Computed values

Task: estimate the r²SCAN result for orthorhombic Sc-Rh-Ga compound ScRh6Ga5 (space group Cmmm, #65).
Answer: cell volume V 334.3 Å³, number of atoms in the cell 24 and volume per atom 13.93 Å³

Task: estimate the r²SCAN+D3 result for B2 TiOs.
Answer: cell volume V (2 atoms) 28.86 Å³

Task: estimate the SevenNet-0 (machine-learned potential) result for trigonal Ti2MoN3 (titanium molybdenum nitride) (space group P-3m1, #164).
Answer: cell volume V 58.69 Å³, number of formula units Z 1 and volume per atom 9.781 Å³

Task: estimate the r²SCAN result for rhombohedral Ta-V compound Ta7V6 (space group R-3m, #166).
Answer: cell volume V (hexagonal axes) 623.8 Å³, number of atoms in the cell 39 and volume per atom 15.99 Å³

Q: What does GGA-PBE give for YIrGa (space group Pnma)?
A: The cell volume V (Z = 4) is 231.4 Å³.

Q: What does r²SCAN give for tetragonal Ti-V-Mn compound TiV5Mn4 (space group P4/mmm, #123)?
A: The cell volume V is 122.6 Å³ and the number of formula units Z is 1.

Task: estimate the rev-vdW-DF2 result for orthorhombic ordered Sn0.5Ge0.5Se (space group Pmc21, #26).
Answer: cell volume V 202.6 Å³, number of atoms in the cell 8 and volume per atom 25.33 Å³

Task: estimate the r²SCAN result for monoclinic Zr2Mo2Si (zirconium molybdenum silicide) (space group C2/m, #12).
Answer: cell volume V (Z = 22) 1956 Å³

Task: estimate the PET-MAD-S 1.6 (machine-learned potential) result for rhombohedral Sc2BiSe (scandium bismuth selenide) (space group R3m, #160).
Answer: cell volume V (hexagonal axes) 282.4 Å³ and number of atoms in the cell 12

Task: estimate the r²SCAN result for Ba18Y11Mo6SbO54 (space group P-1).
Answer: cell volume V (Z = 1) 1369 Å³

Task: estimate the GGA-PBEsol result for monoclinic Zr2CoPdSi2 (zirconium cobalt palladium silicide) (space group C2/m, #12).
Answer: cell volume V 183.3 Å³, number of formula units Z 2 and volume per atom 15.27 Å³

Task: estimate the PET-OMat-S (machine-learned potential) result for TiMoN2 (space group P63/mmc).
Answer: cell volume V (8 atoms) 78.81 Å³

Task: estimate the HSE result for orthorhombic sodium sulfide (space group Pnma, #62).
Answer: cell volume V (Z = 4) 254.5 Å³

Q: What does r²SCAN+rVV10 give for Nb2Ni (space group P4/nmm)?
A: The cell volume V (6 atoms) is 92.50 Å³ and the volume per atom is 15.42 Å³.

Task: estimate the MACE-MPA-0 (machine-learned potential) result for PtPdCo2 (space group C2/m).
Answer: cell volume V 108.9 Å³ and number of formula units Z 2

Task: estimate the r²SCAN+rVV10 result for tetragonal Pb2PoTe (space group P4/mmm, #123).
Answer: cell volume V (4 atoms) 140.9 Å³

Task: estimate the r²SCAN+rVV10 result for B1 cerium nitride.
Answer: cell volume V 129.4 Å³, number of formula units Z 4 and volume per atom 16.17 Å³

Q: What does r²SCAN give for Dy2Er3S7 (space group C2/m)?
A: The cell volume V is 534.5 Å³ and the number of formula units Z is 2.

Q: What does GGA-PBE give for scheelite-type sodium pertechnetate (space group I41/a, #88)?
A: The cell volume V is 357.4 Å³ and the number of formula units Z is 4.

Q: What does GGA-PBEsol give for tetragonal ordered Sr0.5Ca0.5B2C2 (space group I422, #97)?
A: The cell volume V (20 atoms) is 221.0 Å³ and the volume per atom is 11.05 Å³.

Q: What does PBE+U give for tetragonal tin dioxide (space group P42/nmc, #137)?
A: The cell volume V is 71.43 Å³, the number of formula units Z is 2 and the volume per atom is 11.91 Å³.

Task: estimate the MACE-MPA-0 (machine-learned potential) result for tetragonal Ru3Si (ruthenium silicide) (space group P4/mmm, #123).
Answer: cell volume V 52.96 Å³ and number of formula units Z 1

Task: estimate the N12 result for tetragonal Ta-Rh-Au compound TaRhAu (space group I4mm, #107).
Answer: cell volume V (Z = 2) 96.90 Å³ and volume per atom 16.15 Å³

Task: estimate the PET-OMat-S+D3(BJ) (machine-learned potential) result for In2GaAlP4 (space group P-4m2).
Answer: cell volume V (8 atoms) 181.9 Å³